First-principles data

r²SCAN run on Sc3AsTe2 (C2/m) finished: EFG tensor eigenvalue V_zz for As = 0.20 ×10²¹ V/m², asymmetry parameter of the electric field gradient at As = 0.59, abs(C_Q) for As = 1.47 MHz, highest pure quadrupole resonance frequency of arsenic = 0.778 MHz
r²SCAN run on Co8NbY3 (No. 160) finished: EFG tensor eigenvalue V_zz for Nb = 0.07 ×10²¹ V/m², asymmetry parameter of the electric field gradient at Nb = 0.00, abs(C_Q) for Nb = 0.544 MHz, highest pure quadrupole resonance frequency of niobium = 0.091 MHz
r²SCAN run on AlGa3Pd4Ca2 (No. 115) finished: EFG tensor eigenvalue V_zz for Ca = 0.97 ×10²¹ V/m², asymmetry parameter of the electric field gradient at Ca = 0.30, abs(C_Q) for Ca = 0.961 MHz, highest pure quadrupole resonance frequency of calcium = 0.204 MHz, EFG tensor eigenvalue V_zz for Al = -1.41 ×10²¹ V/m², asymmetry parameter of the electric field gradient at Al = 0.00
r²SCAN run on Pt8PdCaSr2 (No. 166) finished: EFG tensor eigenvalue V_zz for Ca = 3.55 ×10²¹ V/m², asymmetry parameter of the electric field gradient at Ca = 0.00
r²SCAN run on Fe3CuSb12 (R-3) finished: EFG tensor eigenvalue V_zz for Fe = 5.89 ×10²¹ V/m², asymmetry parameter of the electric field gradient at Fe = 0.44, EFG tensor eigenvalue V_zz for Cu = -0.86 ×10²¹ V/m², asymmetry parameter of the electric field gradient at Cu = 0.27, abs(C_Q) for Cu = 4.56 MHz, highest pure quadrupole resonance frequency of copper = 2.31 MHz
r²SCAN run on ZnCo2Mo (No. 123) finished: EFG tensor eigenvalue V_zz for Mo = 2.58 ×10²¹ V/m², asymmetry parameter of the electric field gradient at Mo = 0.00, abs(C_Q) for Mo = 1.37 MHz, highest pure quadrupole resonance frequency of molybdenum = 0.412 MHz, EFG tensor eigenvalue V_zz for Co = 0.26 ×10²¹ V/m², asymmetry parameter of the electric field gradient at Co = 0.00
r²SCAN run on Pd2VNb (No. 123) finished: EFG tensor eigenvalue V_zz for Nb = -1.80 ×10²¹ V/m², asymmetry parameter of the electric field gradient at Nb = 0.02, abs(C_Q) for Nb = 13.9 MHz, highest pure quadrupole resonance frequency of niobium = 2.32 MHz, EFG tensor eigenvalue V_zz for V = -2.73 ×10²¹ V/m², asymmetry parameter of the electric field gradient at V = 0.16
r²SCAN run on HfV(PO4)3 (R3c) finished: EFG tensor eigenvalue V_zz for Hf = 14.3 ×10²¹ V/m², asymmetry parameter of the electric field gradient at Hf = 0.00, abs(C_Q) for Hf = 1161 MHz, highest pure quadrupole resonance frequency of hafnium = 249 MHz, EFG tensor eigenvalue V_zz for V = 0.157 ×10²¹ V/m², asymmetry parameter of the electric field gradient at V = 0.00
r²SCAN run on BaMgGaSn2 (I-4m2) finished: EFG tensor eigenvalue V_zz for Ba = 4.31 ×10²¹ V/m², asymmetry parameter of the electric field gradient at Ba = 0.00, abs(C_Q) for Ba = 24.6 MHz, highest pure quadrupole resonance frequency of barium = 12.3 MHz, EFG tensor eigenvalue V_zz for Mg = -0.66 ×10²¹ V/m², asymmetry parameter of the electric field gradient at Mg = 0.00
r²SCAN+rVV10 run on BaAgAs (I41md) finished: EFG tensor eigenvalue V_zz for As = -12.9 ×10²¹ V/m², asymmetry parameter of the electric field gradient at As = 0.05, abs(C_Q) for As = 97.2 MHz, highest pure quadrupole resonance frequency of arsenic = 48.6 MHz
r²SCAN run on Au5Sr4Ge2 (No. 10) finished: EFG tensor eigenvalue V_zz for Ge = 3.29 ×10²¹ V/m², abs(C_Q) for Ge = 15.6 MHz, highest pure quadrupole resonance frequency of germanium = 2.58 MHz
r²SCAN run on EuTiB2O6 (No. 148) finished: EFG tensor eigenvalue V_zz for O = 5.41 ×10²¹ V/m², asymmetry parameter of the electric field gradient at O = 0.98, abs(C_Q) for O = 3.35 MHz, highest pure quadrupole resonance frequency of oxygen = 0.889 MHz